Simulation summary

[r2SCAN+rVV10] NaMgSb (space group No. 216): formation enthalpy = -0.6 eV/atom
[r2SCAN+rVV10] (01-13)-oriented Ca2LaN2 surface (space group No. 164): work function φ = 2.4 eV
[r2SCAN+rVV10 with HSE06 band edges] HgCdTe2(100) [zincblende (110)] with a MnIr(112) overlayer, coincidence cell 2 (remark: this method failed a lab check: a barrier's change between two metals on one substrate): electron Schottky barrier = -0.411 eV, hole Schottky barrier = 0.844 eV
[HSE12s] Mn4Co3Ni (space group No. 38), same cell size and shape as Ti4Co3Ni: theoretical bandgap = 0.0 eV
[DFT-r2SCAN] ScZrCu4Ga2 (space group No. 187): intraband plasma frequency = 4.06 eV, r.m.s. Fermi speed = 5.25 ×10⁵ m/s, resistivity–mean free path product (ρλ) = 16.5 ×10⁻¹⁶ Ω m², smallest principal plasma frequency = 3.05 eV, maximum Drude plasma frequency = 4.47 eV, ρλ along the most favorable axis = 14.1 ×10⁻¹⁶ Ω m²
[DFT-r2SCAN] LaNiSb (space group P-6m2): partial DOS of La 5d states at EF per eV and La atom = 0.83, partial DOS of La 4f states at EF per eV and La atom = 0.053, partial DOS of Ni 3d states at EF per eV and Ni atom = 0.23, partial DOS of Sb 5s states at EF per eV and Sb atom = 0.007, partial DOS of Sb 5p states at EF per eV and Sb atom = 0.19
[DFT-r2SCAN] LaMnSiN (space group No. 129) (remark: doubtful): volume = 16 Å^3/atom
[HSE03+SOC] Sc2HfN2 (space group R-3m): near-Fermi-level density of states (DOS, window half-width ≈ 0.2 eV) = 0.440 states/eV per atom
[r2SCAN with HSE06 band edges] HgZnS2 (space group No. 31), Zn vacancy (VZn): ZPL energy for electron capture by the +2 charge state = 1.05 eV, classical ΔEb for nonradiative electron capture at charge +2 = 0.01 eV
[AMSET without the carriers' screening of phonons (r2SCAN's bands fitted to HSE06's, with spin-orbit coupling)] Mg3MoO6 (space group No. 146): fraction of electron scattering due to polar phonons in the pure crystal at 900 K = 94 %, n-type power factor anisotropy at 900 K (AMSET, best-axis peak over worst-axis value at the same doping) = 2.0, maximum n-type power factor along the best axis at 900 K (AMSET) = 2.4 μW/(cm K²), AMSET n-type conductivity at 900 K for n = 10¹⁹ cm⁻³ = 0.00 S/cm, electron mobility at n = 10¹⁹ cm⁻³ and 900 K (AMSET) = 0.0 cm²/(V s)
[r2SCAN+rVV10] Fm-3m Pd(111) on P63/mmc Ti2AlN(0001), fit 2: W_sep = 5.67 J/m², shortest interatomic distance across the interface = 2.40 Å, Φ(Pd) − Φ(Ti2AlN) = 0.543 eV
[r2SCAN+U shifted to the HSE06 gap] ScV2O6 (space group No. 8): long-wavelength refractive index = 2.11, high-frequency dielectric constant ε∞ = 4.46, n(589 nm) = 2.30, Δn(λ → ∞) = 0.062, birefringence at 589 nm = 0.118, direct absorption onset at α = 1 μm⁻¹ = 2.05 eV
[DFT-HSE06] TbHoO2(CN2) (space group No. 156) (remark: 4f levels left out): theoretical bandgap = 5.2 eV
[r2SCAN+rVV10] SiH2S (space group Pmmn): energy above hull (E_hull) = 17 meV/atom, energy of cohesion = 3.42 eV/atom, calculated density = 1.62 g/cm^3
[HISS] C15 TaV2, (111)-plane biaxial strain: +1.6%: frequency of the lowest Γ-point optical mode (negative values denote imaginary frequencies) = 100.9 cm-1
[DFT-r2SCAN] Ni4Zn5Ga (space group C2/m): DOS(EF) = 0.41 per eV per atom
[DFT-HSE06] Cs2Si2Te2Se3 (space group No. 198): theoretical bandgap = 2.7 eV
[DFT-r2SCAN] Ba2Pd6AgGe (space group No. 12): germanium electric field gradient (Vzz) = -13.0 ×10²¹ V/m², ηQ(Ge) = 0.27, size of the Ge NMR quadrupolar coupling CQ = 61.5 MHz, highest-frequency Ge NQR line = 10.2 MHz
[DFT-r2SCAN] Ag2Zn (space group C2/c): 4d-projected electron count per Ag site in the occupied bands = 9.9, occupied Ag 4d band centre relative to EF = -5.12 eV, 3d-projected electron count per Zn site in the occupied bands = 10, occupied Zn 3d band centre relative to EF = -7.71 eV
[r2SCAN+U] plutonium trioxide (space group No. 221): volume = 17 Å^3/atom
[r2SCAN+rVV10] a-(SiO2)0.67(Al2O3)0.136(BaO)0.193 (remark: a learned potential made the glass): mass density (ρ) = 3.08 g/cm^3
[r2SCAN+rVV10] BaSr2As2 (space group No. 164), for T = 600 K: phonon frequency below which 50% of the heat is carried for a grain size of 100 nm = 45 cm-1, phonon frequency below which 90% of the heat is carried for a grain size of 100 nm = 130 cm-1
[DFT-HSE06] MgV4Se8 (space group No. 216): theoretical smallest direct gap = 1.46 eV
[DFT-r2SCAN] Mg5Ir2 (space group No. 194): free-carrier plasma energy without interband screening = 3.55 eV, minimum unscreened plasma energy over polarizations = 2.75 eV, lowest bulk plasmon energy = 13.08 eV, plasmonic figure of merit −ε′/ε″ at 633 nm = 0.29, solar absorptance αs (opaque) = 40 %, T_lum (film thickness 10 nm) = 27 %